Calculated properties

With r2SCAN meta-GGA, we obtain for MgPd5Cu2 (space group I4/mmm, #139) a unscreened plasma energy of free electrons of 5.90 eV, a least unscreened plasma energy over polarisations of 5.39 eV, a plasmonic quality −ε1/ε2 at 633 nm of 0.62, a sunlight absorbed by an opaque piece of 32 %, a daylight through a 10 nm film of 29 % and a width of hyperbolic range of 0.00 eV.
With r2SCAN meta-GGA, we obtain for Hf2Co3Si (space group P63/mmc) a unscreened plasma energy of free electrons of 3.25 eV, a least unscreened plasma energy over polarisations of 2.51 eV, a lowest plasmon of 19.55 eV, a plasmonic quality −ε1/ε2 at 633 nm of 0.07, a sunlight absorbed by an opaque piece of 40 % and a daylight through a 10 nm film of 21 %.
With r2SCAN meta-GGA, we obtain for SrCa3Ga2 (space group Pmc21) a unscreened plasma energy of free electrons of 1.70 eV, a least unscreened plasma energy over polarisations of 1.18 eV, a lowest plasmon of 10.66 eV, a plasmonic quality −ε1/ε2 at 633 nm of 0.18, a sunlight absorbed by an opaque piece of 46 % and a daylight through a 10 nm film of 30 %.
Calculations on CaLa2SnO (space group P4/mmm, #123) with r2SCAN+rVV10 yield a unscreened plasma energy of free electrons of 3.66 eV, a least unscreened plasma energy over polarisations of 3.61 eV, a sunlight absorbed by an opaque piece of 52 %, a daylight through a 10 nm film of 37 % and a width of hyperbolic range of 0.00 eV.